Simulation summary

Task: estimate the r2SCAN+U result for MnAl2O4 in Pnma (remark: without scattering by spins).
Answer: a-axis lattice thermal conductivity κ_lat at 300 K (r2SCAN+U, phonon BTE) 4.57 W m-1 K-1, lattice contribution to the thermal conductivity along b at 300 K (Peierls–Boltzmann equation, r2SCAN with a Hubbard U correction) 9.58 W m-1 K-1, r²SCAN+U Boltzmann transport lattice thermal conductivity κ_lat along [001] at 300 K 9.57 W m-1 K-1, maximum directional κ_L at 300 K from the r2SCAN+U phonon Boltzmann transport equation 9.58 W m-1 K-1 and κ_l,avg (300 K, isotopically pure, BTE, r²SCAN+U) 7.95 W m-1 K-1

Task: estimate the r2SCAN+U result for CrTi2O5 in P-1 (remark: without scattering by spins).
Answer: a-axis lattice thermal conductivity κ_lat at 300 K (r2SCAN+U, phonon BTE) 14.87 W m-1 K-1, lattice contribution to the thermal conductivity along b at 300 K (Peierls–Boltzmann equation, r2SCAN with a Hubbard U correction) 13.78 W m-1 K-1, r²SCAN+U Boltzmann transport lattice thermal conductivity κ_lat along [001] at 300 K 14.48 W m-1 K-1, maximum directional κ_L at 300 K from the r2SCAN+U phonon Boltzmann transport equation 15.60 W m-1 K-1 and κ_l,avg (300 K, isotopically pure, BTE, r²SCAN+U) 14.25 W m-1 K-1

Q: What does r2SCAN+U give for alpha-Mg2O7V2?
A: The a-axis lattice thermal conductivity κ_lat at 300 K (r2SCAN+U, phonon BTE) is 6.62 W m-1 K-1, the lattice contribution to the thermal conductivity along b at 300 K (Peierls–Boltzmann equation, r2SCAN with a Hubbard U correction) is 7.42 W m-1 K-1, the r²SCAN+U Boltzmann transport lattice thermal conductivity κ_lat along [001] at 300 K is 6.60 W m-1 K-1, the maximum directional κ_L at 300 K from the r2SCAN+U phonon Boltzmann transport equation is 7.42 W m-1 K-1, the r2SCAN+U BTE phonon MFP at 50% thermal conductivity accumulation at 300 K is 53.0 nm and the κ_l,avg (300 K, isotopically pure, BTE, r²SCAN+U) is 6.97 W m-1 K-1.